Crystal & Space group & Functional & Remark & Total spin moment [μB per formula unit] \\
\hline
PbBiSe2F & P4/nmm, #129 & r2SCAN+rVV10 & - & 0.00 \\
Ag2CuPtO4 & P2/m, #10 & r2SCAN+U & - & 0.00 \\
Fe5S8 & P4332, #212 & r2SCAN+rVV10 & - & 4.54 \\
SrBi2Te4 & R-3m & HSE06+D3 & - & 0.00 \\
Fr2PuO2Cl4 & C2/m, #12 & r2SCAN+U & - & 2.00 \\
Mg14NiCoO16 & Pmmm, #47 & r2SCAN+U & - & 0.00 \\
Y2Ni2O7 & Fd-3m, #227 & DFT (r2SCAN) & - & 0.00 \\
Li2MgGeTe4 & I-4, #82 & r2SCAN+rVV10 & - & 0.00 \\
Ba3MnSb2O6 & P-3m1 & r2SCAN+U & - & 0.00 \\
WOsB4 & P-6m2, #187 & DFT (r2SCAN) & - & 0.00 \\
TbZnSbTe & P3m1 & DFT (r2SCAN) & 4f moments left out & 0.00 \\
SrPbGeO5 & C2/c & DFT (r2SCAN) & - & 0.00 \\
CdZn2Te3 & Cmc21, #36 & hybrid DFT (HSE06) & - & 0.00 \\
hafnium pentatelluride (HfTe5) & Cmcm, #63 & optB86b-vdW & - & 0.00 \\
Mn2Ag5O6 & P-31m & DFT (r2SCAN) & another spin order may be lower & 6.99 \\
Gd4Ni3Os3Ga2 & C2/m, #12 & DFT (r2SCAN) & - & 28.81 \\